First-principles data

[r2SCAN meta-GGA] CaRh₄Ga₈ (#139) (remark: metallic, and in good metals electrons carry most of the heat): bulk over shear modulus = 2.05, longitudinal sound speed = 5.21 km/s, transverse sound speed = 2.83 km/s, mean sound speed = 3.16 km/s, Debye temperature = 375 K, minimum lattice thermal conductivity = 0.96 W/(m K)
[r2SCAN meta-GGA] Rh₄Zn₂Ga₃ (#139), spin-orbit: if heavy: phonon-limited resistivity at 300 K along the best direction in r2SCAN, with any correction for spin-orbit coupling = 9.24 μΩ cm, ratio of the highest to the lowest resistivity by direction in r2SCAN, with any correction for spin-orbit coupling = 1.06, phonon-limited resistivity at 77 K by Ziman's formula in r2SCAN, with any correction for spin-orbit coupling = 1.54 μΩ cm, rise of the phonon-limited resistivity with temperature at 300 K in r2SCAN, with any correction for spin-orbit coupling = 0.359 % per K, Drude lifetime of the electrons at 300 K in r2SCAN, with any correction for spin-orbit coupling = 27.2 fs, plasma energy in r2SCAN, with any correction for spin-orbit coupling = 4.37 eV
[r2SCAN meta-GGA] TaAlB₄ (#71): reflectance (450 nm) = 44 %, reflectance (550 nm) = 47 %, reflectance (633 nm) = 51 %, reflectance (650 nm) = 52 %
[r2SCAN meta-GGA] LaGeS₃ (#33): volume = 23.0 Å³/atom